When Ti2VO4 (Fdd2) is calculated with r2SCAN+U shifted to the HSE06 gap, the long-wavelength index of refraction is 2.51, the ion-clamped dielectric constant is 6.32, the index of refraction at 589 nm is 2.85, the long-wavelength Δn is 0.042, the Δn at 589 nm is 0.217 and the absorption threshold for vertical transitions at α = 1 μm⁻¹ is 1.59 eV.
We ran r2SCAN shifted to the HSE06 gap on K2Pu3O8(SeO3)2 (P-1, #2) and found that its long-wavelength index of refraction is 1.91, its ion-clamped dielectric constant is 3.67, its index of refraction at 589 nm is 2.00, its long-wavelength Δn is 0.119, its Δn at 589 nm is 0.145 and its absorption threshold for vertical transitions at α = 1 μm⁻¹ is 2.77 eV.
We ran r2SCAN shifted to the HSE06 gap on tristrontium uranate (Sr3UO6) (P2_1/c, #14) and found that its long-wavelength index of refraction is 1.90, its ion-clamped dielectric constant is 3.60, its index of refraction at 589 nm is 1.93, its long-wavelength Δn is 0.024, its Δn at 589 nm is 0.025 and its Vd is 35.
We ran r2SCAN+rVV10 shifted to the HSE06 gap on C15H14F2N2O (P2_12_12, #18) and found that its long-wavelength index of refraction is 1.70, its ion-clamped dielectric constant is 2.89, its index of refraction at 589 nm is 1.73, its long-wavelength Δn is 0.044, its Δn at 589 nm is 0.050 and its Vd is 29.
When the sodium uranium vanadium oxide Na2UV2O6 (C2/m, #12) is calculated with r2SCAN+U shifted to the HSE06 gap, the long-wavelength index of refraction is 2.64, the ion-clamped dielectric constant is 6.97, the index of refraction at 589 nm is 1.73, the long-wavelength Δn is 1.703, the Δn at 589 nm is 1.449 and the absorption threshold for vertical transitions at α = 1 μm⁻¹ is 1.03 eV.
We ran r2SCAN shifted to the HSE06 gap on the francium sodium cobalt hydride Fr2NaCoH6 (P-3m1, #164) and found that its long-wavelength index of refraction is 1.73, its ion-clamped dielectric constant is 3.00, its index of refraction at 589 nm is 1.77, its long-wavelength Δn is 0.028, its Δn at 589 nm is 0.032 and its Vd is 29.
When the potassium lithium lanthanum bromide K2LiLaBr6 (P2_1/c, #14) is calculated with r2SCAN+rVV10 shifted to the HSE06 gap, the long-wavelength index of refraction is 1.75, the ion-clamped dielectric constant is 3.07, the index of refraction at 589 nm is 1.78, the long-wavelength Δn is 0.006, the Δn at 589 nm is 0.006 and the Vd is 35.
We ran r2SCAN shifted to the HSE06 gap on the sodium gallium fluoride Na6GaF12 (R-3, #148) and found that its long-wavelength index of refraction is 1.44, its ion-clamped dielectric constant is 2.07, its index of refraction at 589 nm is 1.47, its long-wavelength Δn is 0.006, its Δn at 589 nm is 0.004 and its Vd is 16.